{"formula": "SrMgB2O5", "sg": "P21/c", "case": "holes", "xc": "r2SCAN+SOC", "remark": "The holes are so heavy that they may hop rather than move in bands, which the calculation assumes", "thermopower at room temperature for a doping level of 1e+18 cm⁻³ [μV K⁻¹]": 717, "thermopower at room temperature for a doping level of 1e+19 cm⁻³ [μV K⁻¹]": 519, "thermopower at room temperature for a doping level of 1e+20 cm⁻³ [μV K⁻¹]": 321, "thermopower at room temperature for a doping level of 1e+21 cm⁻³ [μV K⁻¹]": 131}
{"formula": "monoclinic SSeSn3Te", "sg": "P21/m, No. 11", "case": "holes in the valence band", "xc": "HSE06+SOC", "thermopower at room temperature for a doping level of 1e+18 cm⁻³ [μV K⁻¹]": 445, "thermopower at room temperature for a doping level of 1e+19 cm⁻³ [μV K⁻¹]": 255, "thermopower at room temperature for a doping level of 1e+20 cm⁻³ [μV K⁻¹]": 104, "thermopower at room temperature for a doping level of 1e+21 cm⁻³ [μV K⁻¹]": 32}
{"formula": "Ag2ZnSnTe3S", "sg": "Cm", "case": "electrons", "xc": "HSE06+SOC", "thermopower at room temperature for a doping level of 1e+18 cm⁻³ [μV K⁻¹]": -212, "thermopower at room temperature for a doping level of 1e+19 cm⁻³ [μV K⁻¹]": -97, "thermopower at room temperature for a doping level of 1e+20 cm⁻³ [μV K⁻¹]": -57}
{"formula": "trigonal Mo3S4Te2", "sg": "P3m1, No. 156", "case": "holes in the valence band", "xc": "HSE06+SOC", "thermopower at room temperature for a doping level of 1e+18 cm⁻³ [μV K⁻¹]": 4, "thermopower at room temperature for a doping level of 1e+19 cm⁻³ [μV K⁻¹]": 4, "thermopower at room temperature for a doping level of 1e+20 cm⁻³ [μV K⁻¹]": 2, "thermopower at room temperature for a doping level of 1e+21 cm⁻³ [μV K⁻¹]": 10}
{"formula": "monoclinic Ba2LaNbO6", "sg": "C2/m, No. 12", "case": "free carriers (electrons)", "xc": "HSE06+SOC", "thermopower at room temperature for a doping level of 1e+18 cm⁻³ [μV K⁻¹]": -546, "thermopower at room temperature for a doping level of 1e+19 cm⁻³ [μV K⁻¹]": -351, "thermopower at room temperature for a doping level of 1e+20 cm⁻³ [μV K⁻¹]": -181, "thermopower at room temperature for a doping level of 1e+21 cm⁻³ [μV K⁻¹]": -74}
{"formula": "monoclinic Bi2Rh", "case": "holes in the valence band", "xc": "r2SCAN+SOC", "remark": "The undoped crystal's own electrons and holes change the coefficient by 10 μV/K or more up to 10²⁰ per cm³ at 300 K, up to 10²¹ at 600 K and up to 10²¹ at 900 K, and the second set's often at heavier doping and lower temperature too. Those values, of which some even have their sign reversed, hang on the overlap, and on giving electrons and holes the same relaxation time. HSE06 gives these bands no gap", "thermopower at room temperature for a doping level of 1e+18 cm⁻³ [μV K⁻¹]": 18, "thermopower at room temperature for a doping level of 1e+19 cm⁻³ [μV K⁻¹]": 22, "thermopower at room temperature for a doping level of 1e+20 cm⁻³ [μV K⁻¹]": 47, "thermopower at room temperature for a doping level of 1e+21 cm⁻³ [μV K⁻¹]": 56}
{"formula": "rhombohedral RbS2Tm", "sg": "R-3m, No. 166", "case": "holes in the valence band", "xc": "hybrid DFT (HSE06)", "thermopower at room temperature for a doping level of 1e+18 cm⁻³ [μV K⁻¹]": 564, "thermopower at room temperature for a doping level of 1e+19 cm⁻³ [μV K⁻¹]": 367, "thermopower at room temperature for a doping level of 1e+20 cm⁻³ [μV K⁻¹]": 182, "thermopower at room temperature for a doping level of 1e+21 cm⁻³ [μV K⁻¹]": 41}
{"formula": "luzonite-type In3GaAs4", "sg": "P-43m", "case": "electrons", "xc": "r2SCAN+SOC", "remark": "The undoped crystal's own electrons and holes change the coefficient by 10 μV/K or more up to 10¹⁸ per cm³ at 600 K and up to 10¹⁸ at 900 K, and the second set's often at heavier doping and lower temperature too. Those values hang on the gap, and on giving electrons and holes the same relaxation time. r2SCAN usually makes a gap too narrow. HSE06 gives these bands a gap of 0.48 eV", "thermopower at room temperature for a doping level of 1e+18 cm⁻³ [μV K⁻¹]": -79, "thermopower at room temperature for a doping level of 1e+19 cm⁻³ [μV K⁻¹]": -33}
{"formula": "orthorhombic Ba2O4Si", "sg": "Pnma, No. 62", "case": "holes in the valence band", "xc": "HSE06+SOC", "thermopower at room temperature for a doping level of 1e+18 cm⁻³ [μV K⁻¹]": 758, "thermopower at room temperature for a doping level of 1e+19 cm⁻³ [μV K⁻¹]": 559, "thermopower at room temperature for a doping level of 1e+20 cm⁻³ [μV K⁻¹]": 361, "thermopower at room temperature for a doping level of 1e+21 cm⁻³ [μV K⁻¹]": 161}
{"formula": "hexagonal Mg2O8Sn3", "sg": "P63mc, No. 186", "case": "free carriers (electrons)", "xc": "HSE06+SOC", "thermopower at room temperature for a doping level of 1e+18 cm⁻³ [μV K⁻¹]": -344, "thermopower at room temperature for a doping level of 1e+19 cm⁻³ [μV K⁻¹]": -160, "thermopower at room temperature for a doping level of 1e+20 cm⁻³ [μV K⁻¹]": -43}
{"formula": "rhombohedral N3ScW", "sg": "R3c, No. 161", "case": "free carriers (electrons)", "xc": "r2SCAN+SOC", "thermopower at room temperature for a doping level of 1e+18 cm⁻³ [μV K⁻¹]": -544, "thermopower at room temperature for a doping level of 1e+19 cm⁻³ [μV K⁻¹]": -347, "thermopower at room temperature for a doping level of 1e+20 cm⁻³ [μV K⁻¹]": -163, "thermopower at room temperature for a doping level of 1e+21 cm⁻³ [μV K⁻¹]": -58}
{"formula": "tetragonal BaFGeIn", "sg": "P4/nmm, No. 129", "case": "free carriers (electrons)", "xc": "r2SCAN+SOC", "remark": "The undoped crystal's own electrons and holes change the coefficient by 10 μV/K or more up to 10²⁰ per cm³ at 300 K, up to 10²⁰ at 600 K and up to 10²¹ at 900 K, and the second set's often at heavier doping and lower temperature too. Those values, of which some even have their sign reversed, hang on the overlap, and on giving electrons and holes the same relaxation time. r2SCAN can close a real gap. HSE06 gives these bands no gap", "thermopower at room temperature for a doping level of 1e+21 cm⁻³ [μV K⁻¹]": 5}
{"formula": "InS", "sg": "R-3m", "case": "holes", "xc": "HSE06+SOC", "thermopower at room temperature for a doping level of 1e+18 cm⁻³ [μV K⁻¹]": 469, "thermopower at room temperature for a doping level of 1e+19 cm⁻³ [μV K⁻¹]": 274, "thermopower at room temperature for a doping level of 1e+20 cm⁻³ [μV K⁻¹]": 105, "thermopower at room temperature for a doping level of 1e+21 cm⁻³ [μV K⁻¹]": 24}
{"formula": "BiMg2O2(AsO4)", "sg": "Cmcm", "case": "electrons", "xc": "r2SCAN+SOC", "thermopower at room temperature for a doping level of 1e+18 cm⁻³ [μV K⁻¹]": -600, "thermopower at room temperature for a doping level of 1e+19 cm⁻³ [μV K⁻¹]": -402, "thermopower at room temperature for a doping level of 1e+20 cm⁻³ [μV K⁻¹]": -206, "thermopower at room temperature for a doping level of 1e+21 cm⁻³ [μV K⁻¹]": -43}
{"formula": "rhombohedral CsNdTe2", "sg": "R-3m, No. 166", "case": "holes in the valence band", "xc": "hybrid DFT (HSE06)", "thermopower at room temperature for a doping level of 1e+18 cm⁻³ [μV K⁻¹]": 504, "thermopower at room temperature for a doping level of 1e+19 cm⁻³ [μV K⁻¹]": 308, "thermopower at room temperature for a doping level of 1e+20 cm⁻³ [μV K⁻¹]": 134, "thermopower at room temperature for a doping level of 1e+21 cm⁻³ [μV K⁻¹]": 24}
{"formula": "bütschliite C2CaK2O6", "case": "holes in the valence band", "xc": "HSE06+SOC", "thermopower at room temperature for a doping level of 1e+18 cm⁻³ [μV K⁻¹]": 638, "thermopower at room temperature for a doping level of 1e+19 cm⁻³ [μV K⁻¹]": 440, "thermopower at room temperature for a doping level of 1e+20 cm⁻³ [μV K⁻¹]": 247, "thermopower at room temperature for a doping level of 1e+21 cm⁻³ [μV K⁻¹]": 89}
{"formula": "tetragonal Bi2O2Sr5", "sg": "P4/mmm, No. 123", "case": "free carriers (electrons)", "xc": "r2SCAN+SOC", "remark": "The undoped crystal's own electrons and holes change the coefficient by 10 μV/K or more up to 10¹⁸ per cm³ at 600 K and up to 10¹⁹ at 900 K, and the second set's often at heavier doping and lower temperature too. Those values hang on the gap, and on giving electrons and holes the same relaxation time. r2SCAN usually makes a gap too narrow. HSE06 gives these bands a gap of 0.63 eV", "thermopower at room temperature for a doping level of 1e+18 cm⁻³ [μV K⁻¹]": -341, "thermopower at room temperature for a doping level of 1e+19 cm⁻³ [μV K⁻¹]": -161, "thermopower at room temperature for a doping level of 1e+20 cm⁻³ [μV K⁻¹]": -48}
{"formula": "monoclinic AgLa3O6", "sg": "P2/m, No. 10", "case": "holes in the valence band", "xc": "r2SCAN+SOC", "remark": "The undoped crystal's own electrons and holes change the coefficient by 10 μV/K or more up to 10¹⁸ per cm³ at 900 K, and the second set's often at heavier doping and lower temperature too. Those values hang on the gap, and on giving electrons and holes the same relaxation time. r2SCAN usually makes a gap too narrow. HSE06 gives these bands a gap of 2.47 eV", "thermopower at room temperature for a doping level of 1e+18 cm⁻³ [μV K⁻¹]": 637, "thermopower at room temperature for a doping level of 1e+19 cm⁻³ [μV K⁻¹]": 439, "thermopower at room temperature for a doping level of 1e+20 cm⁻³ [μV K⁻¹]": 250, "thermopower at room temperature for a doping level of 1e+21 cm⁻³ [μV K⁻¹]": 111}
{"formula": "triclinic C12H24MgO2", "sg": "P-1, No. 2", "case": "free carriers (electrons)", "xc": "HSE06+SOC", "thermopower at room temperature for a doping level of 1e+18 cm⁻³ [μV K⁻¹]": -659, "thermopower at room temperature for a doping level of 1e+19 cm⁻³ [μV K⁻¹]": -461, "thermopower at room temperature for a doping level of 1e+20 cm⁻³ [μV K⁻¹]": -266, "thermopower at room temperature for a doping level of 1e+21 cm⁻³ [μV K⁻¹]": -93}
{"formula": "cubic F2Ra", "sg": "Fm-3m, No. 225", "case": "free carriers (electrons)", "xc": "HSE06+SOC", "thermopower at room temperature for a doping level of 1e+18 cm⁻³ [μV K⁻¹]": -384, "thermopower at room temperature for a doping level of 1e+19 cm⁻³ [μV K⁻¹]": -195, "thermopower at room temperature for a doping level of 1e+20 cm⁻³ [μV K⁻¹]": -59}
{"formula": "orthorhombic IrS2", "sg": "Pnma, No. 62", "case": "holes in the valence band", "xc": "HSE06+SOC", "thermopower at room temperature for a doping level of 1e+18 cm⁻³ [μV K⁻¹]": 644, "thermopower at room temperature for a doping level of 1e+19 cm⁻³ [μV K⁻¹]": 446, "thermopower at room temperature for a doping level of 1e+20 cm⁻³ [μV K⁻¹]": 249, "thermopower at room temperature for a doping level of 1e+21 cm⁻³ [μV K⁻¹]": 74}
{"formula": "rhombohedral AsF6Li", "sg": "R-3, No. 148", "case": "holes in the valence band", "xc": "HSE06+SOC", "remark": "The holes are so heavy that they may hop rather than move in bands, which the calculation assumes", "thermopower at room temperature for a doping level of 1e+18 cm⁻³ [μV K⁻¹]": 909, "thermopower at room temperature for a doping level of 1e+19 cm⁻³ [μV K⁻¹]": 710, "thermopower at room temperature for a doping level of 1e+20 cm⁻³ [μV K⁻¹]": 512, "thermopower at room temperature for a doping level of 1e+21 cm⁻³ [μV K⁻¹]": 312}
{"formula": "HgCd3O4", "sg": "Pmn21", "case": "electrons", "xc": "HSE06+SOC", "thermopower at room temperature for a doping level of 1e+18 cm⁻³ [μV K⁻¹]": -226, "thermopower at room temperature for a doping level of 1e+19 cm⁻³ [μV K⁻¹]": -79, "thermopower at room temperature for a doping level of 1e+20 cm⁻³ [μV K⁻¹]": -26}
{"formula": "trigonal ordered ZnSe0.5S0.5", "sg": "P3m1, No. 156", "case": "free carriers (electrons)", "xc": "HSE06+SOC", "thermopower at room temperature for a doping level of 1e+18 cm⁻³ [μV K⁻¹]": -274, "thermopower at room temperature for a doping level of 1e+19 cm⁻³ [μV K⁻¹]": -107, "thermopower at room temperature for a doping level of 1e+20 cm⁻³ [μV K⁻¹]": -28}
{"formula": "beta-RuP4", "sg": "P-1", "case": "electrons", "xc": "HSE06+SOC", "thermopower at room temperature for a doping level of 1e+18 cm⁻³ [μV K⁻¹]": -489, "thermopower at room temperature for a doping level of 1e+19 cm⁻³ [μV K⁻¹]": -299, "thermopower at room temperature for a doping level of 1e+20 cm⁻³ [μV K⁻¹]": -158, "thermopower at room temperature for a doping level of 1e+21 cm⁻³ [μV K⁻¹]": -73}
{"formula": "orthorhombic Be2O7Rb2Si2", "sg": "Pnn2, No. 34", "case": "holes in the valence band", "xc": "r2SCAN+SOC", "thermopower at room temperature for a doping level of 1e+18 cm⁻³ [μV K⁻¹]": 659, "thermopower at room temperature for a doping level of 1e+19 cm⁻³ [μV K⁻¹]": 461, "thermopower at room temperature for a doping level of 1e+20 cm⁻³ [μV K⁻¹]": 267, "thermopower at room temperature for a doping level of 1e+21 cm⁻³ [μV K⁻¹]": 105}
{"formula": "orthorhombic F7KSc2", "sg": "Cmmm, No. 65", "case": "free carriers (electrons)", "xc": "HSE06+SOC", "thermopower at room temperature for a doping level of 1e+18 cm⁻³ [μV K⁻¹]": -634, "thermopower at room temperature for a doping level of 1e+19 cm⁻³ [μV K⁻¹]": -437, "thermopower at room temperature for a doping level of 1e+20 cm⁻³ [μV K⁻¹]": -244, "thermopower at room temperature for a doping level of 1e+21 cm⁻³ [μV K⁻¹]": -88}
{"formula": "cubic CRh3Y", "sg": "Pm-3m, No. 221", "case": "free carriers (electrons)", "xc": "HSE06+SOC", "thermopower at room temperature for a doping level of 1e+18 cm⁻³ [μV K⁻¹]": -10, "thermopower at room temperature for a doping level of 1e+19 cm⁻³ [μV K⁻¹]": -10, "thermopower at room temperature for a doping level of 1e+20 cm⁻³ [μV K⁻¹]": -11, "thermopower at room temperature for a doping level of 1e+21 cm⁻³ [μV K⁻¹]": -11}
{"formula": "monoclinic MgNa4Se6Si2", "sg": "C2, No. 5", "case": "free carriers (electrons)", "xc": "HSE06+SOC", "thermopower at room temperature for a doping level of 1e+18 cm⁻³ [μV K⁻¹]": -568, "thermopower at room temperature for a doping level of 1e+19 cm⁻³ [μV K⁻¹]": -371, "thermopower at room temperature for a doping level of 1e+20 cm⁻³ [μV K⁻¹]": -187, "thermopower at room temperature for a doping level of 1e+21 cm⁻³ [μV K⁻¹]": -54}
{"formula": "monoclinic Cu2Se3SiTeZn", "sg": "Cm, No. 8", "case": "free carriers (electrons)", "xc": "r2SCAN+SOC", "remark": "The undoped crystal's own electrons and holes change the coefficient by 10 μV/K or more up to 10¹⁸ per cm³ at 900 K, and the second set's often at heavier doping and lower temperature too. Those values hang on the gap, and on giving electrons and holes the same relaxation time. r2SCAN usually makes a gap too narrow. HSE06 gives these bands a gap of 1.27 eV", "thermopower at room temperature for a doping level of 1e+18 cm⁻³ [μV K⁻¹]": -255, "thermopower at room temperature for a doping level of 1e+19 cm⁻³ [μV K⁻¹]": -126, "thermopower at room temperature for a doping level of 1e+20 cm⁻³ [μV K⁻¹]": -51}
{"formula": "tetragonal Ca3N2OZn", "sg": "P4/mmm, No. 123", "case": "free carriers (electrons)", "xc": "HSE06+SOC", "thermopower at room temperature for a doping level of 1e+18 cm⁻³ [μV K⁻¹]": -588, "thermopower at room temperature for a doping level of 1e+19 cm⁻³ [μV K⁻¹]": -391, "thermopower at room temperature for a doping level of 1e+20 cm⁻³ [μV K⁻¹]": -203, "thermopower at room temperature for a doping level of 1e+21 cm⁻³ [μV K⁻¹]": -57}
{"formula": "orthorhombic BiMgSbSr2", "sg": "Cmc21, No. 36", "case": "free carriers (electrons)", "xc": "HSE06+SOC", "thermopower at room temperature for a doping level of 1e+18 cm⁻³ [μV K⁻¹]": -376, "thermopower at room temperature for a doping level of 1e+19 cm⁻³ [μV K⁻¹]": -187, "thermopower at room temperature for a doping level of 1e+20 cm⁻³ [μV K⁻¹]": -56}